crystal; space group; system; method; remark; result; experiment
H2MnPO5; C2/c; S substituting for O (next to 1 P), 1 in 20; OFR2; not the ground state; "net spin moment of the cell 16 μB; largest spin moment on one atom 3.697 μB"; -
O8ScSe2V; P21/c; O-site N (N_O), crystallographic site 4e, x/a = 0.5, y/b = 0.57, z/c = 0.97; r²SCAN with HSE06 band edges; -; "transition level above valence band (+2/+1) 0.51 eV; transition level below conduction band (+2/+1) 3.45 eV; transition level above valence band (+1/0) 0.84 eV; transition level below conduction band (+1/0) 3.12 eV; transition level above valence band (0/-1) 1.57 eV; transition level below conduction band (0/-1) 2.39 eV"; -
NiO4TiZn; Imma; -; r²SCAN+U; -; "electrons per atom (filled shells, O 2p) 5.1; band centre from the valence band top (filled shells, O 2p) -3.44 eV"; -
AgI3Rb2; Pnma; -; r²SCAN+rVV10; -; "energy above hull 0.0 meV/atom; cohesive energy 2.78 eV/atom; density 4.47 g/cm³; formation energy with spin-orbit coupling -1.235 eV/atom"; density 4.23 g/cm³ (K2AgI3 type, single crystal, measured density)
interface between Sb(0001) and MgTiO3(10−14) (ilmenite type); -; -; r²SCAN+rVV10; this method failed a lab check: a work of adhesion's change between two substrates; "work of separation 0.38 J/m²; work of adhesion (at most twice the metal's surface energy) 0.38 J/m²"; -
Ag3NbS2SeTe; Cm; under biaxial strain of +2% in the (001) plane, other dimensions fixed; r²SCAN+D3(BJ)-ATM; -; computed band gap 1.46 eV; -
HfO8P2Sr; C2/c; -; r2SCAN; -; "mean Bader charge (Sr) 1.73 e; mean Bader charge (Hf) 2.83 e; mean Bader charge (P) 3.89 e; mean Bader charge (O) -1.54 e"; -
LaGaO3/SrGe0.75Hf0.25O3 heterojunction, strained to LaAlO3 (001); -; -; a dielectric-dependent hybrid with spin–orbit coupling; -; "hole barrier from the first layer into the second 0.337 eV; computed first layer's gap 5.348 eV; computed second layer's gap 4.978 eV"; -
CaP2O6; C2/c; -; r2SCAN; -; computed least direct gap 6.43 eV; -
Hf2TaC2; C2/c; -; r2SCAN; -; resistivity times mean free path along worst axis 23.8 ×10⁻¹⁶ Ω m²; -
Cu3S2; P-421m; -; r2SCAN; -; "plasma frequency 1.88 eV; rms Fermi velocity 1.77 ×10⁵ m/s; resistivity times mean free path 27.8 ×10⁻¹⁶ Ω m²; lowest plasma frequency 1.84 eV; highest plasma frequency 1.95 eV; resistivity times mean free path along best axis 26.8 ×10⁻¹⁶ Ω m²"; -
CoPtRuW; Pmmm; -; HSE06; -; formation energy -0.15 eV per atom; -
BiEuLi; P63/mmc; -; r2SCAN; -; net magnetic moment 2.33 μB per atom; -
Ba3P4Si2; C2/c; -; r²SCAN+rVV10; -; "electrons per atom (filled shells, Ba 5p) 6.0; band centre from the valence band top (filled shells, Ba 5p) -13.03 eV; electrons per atom (filled shells, Si 3p) 2.5; electrons per atom (filled shells, P 3p) 4.4; band centre from the valence band top (filled shells, P 3p) -1.83 eV"; -
SrCa5O6; C2/m; -; HSE06; the crystal is unstable; energy given off in reacting with ice 0.92 eV per molecule; -
Al3Pd2Ti; P4/mmm; -; r2SCAN; -; formation energy -0.75 eV per atom; -
a-Hf22.9Ta8.9O68.2; -; -; r²SCAN+rVV10; a learned potential made the glass; "density 8.980 g/cm³; Young's modulus 134.717 GPa; mean coordination of the cations 6.250; mean bond length 2.071 Å; formation energy -3.509 eV/atom"; -
Ba2AgP; R3m; -; r²SCAN+rVV10; -; "electron mass (in the ab plane) 0.40 m_e; electron mass (along c) 0.65 m_e"; -
BaGeO6Te; P-6c2; neutral vacancy on the Te sublattice (V_Te), Te-rich conditions; r2SCAN; -; formation energy 10.24 eV; -
interface between W(110) and LaScO3(001) (orthorhombic perovskite type); -; -; r²SCAN+rVV10; this method failed a lab check: a work of adhesion's change between two substrates; "work of separation 2.01 J/m²; work of adhesion (at most twice the metal's surface energy) 2.01 J/m²; contact angle 119 degrees"; -
Gd3Ni6Al2; Im-3m; -; r2SCAN; -; "unscreened plasma energy of free electrons 2.28 eV; lowest plasmon 14.01 eV; plasmonic quality −ε1/ε2 at 633 nm 0.31; sunlight absorbed by an opaque piece 40 %; daylight through a 10 nm film 22 %; mean interband ε2 from 800 to 2500 nm 44"; -
AsHNa4O5; Pnma; -; r2SCAN; -; "mean Bader charge (Na) 0.88 e; mean Bader charge (H) 0.51 e; mean Bader charge (As) 2.75 e; mean Bader charge (O) -1.36 e"; -
a-Y15.2Si8.2Lu7.8Hf5.9O62.8; -; -; r²SCAN+rVV10; a learned potential made the glass; "harmonic heat capacity (500 K) 0.437 J/(g K); harmonic heat capacity (600 K) 0.453 J/(g K)"; -
Ba3Mo2O9Ti; C2; -; r²SCAN+U; -; elastic constant (C46) -0.7 GPa; -
Pd5Te; C2/m; -; r²SCAN, from the optical spectrum; -; plasma energy of the free electrons 3.57 eV; -
CoLa2O6Pt; P21/c; (010) facet, slab thickness = 8.7 Å; optB88-vdW; -; net magnetic moment 0.36 μB per atom; -
Ca5CuO6; C2/m; -; r2SCAN; -; mean electron effective mass 44.00 electron masses; -
NbRh2Ru4Ta; P4/mmm; -; PET-OMat-S (machine-learned potential); -; lowest optical phonon at the zone centre (negative if imaginary) 104.9 cm⁻¹; -
K2O4PtRb; I-4m2; -; r²SCAN with spin–orbit coupling; -; orbital moments (spins along a, O) 0.002 μB; -
ThPt2Si2; P4/nmm; -; r2SCAN; -; net magnetic moment 0.00 μB per atom; -
Al20Cr2Pr; Fd-3m; -; r2SCAN; -; "net moment without 4f moments 3.25 μB per formula unit; magnetisation without 4f moments 0.10 T; spin polarisation at Fermi level percent without 4f moments 2"; -
Ba2HfS2Se2; I4/mmm; +2.4% biaxial strain in the (001) plane; PET-OMat-S (machine-learned potential); -; lowest optical phonon at the zone centre (negative if imaginary) 32.05 cm⁻¹; -